First-principles data

formula, symmetry, system, theory, G0W0(HSE06) quasiparticle gap including SOC [eV], energy separation between spin-up and spin-down conduction band minima from one-shot GW on HSE06 with spin-orbit interaction [eV], E(lowest empty d) − E_CBM (G₀W₀/HSE06 + SOC) [eV]
Cu2Zn2MnSnO6, Pm, start: HSE06, spin-polarised G₀W₀@HSE06 (with r2SCAN+U's spin-orbit coupling added), 2.06, 0.00, 4.21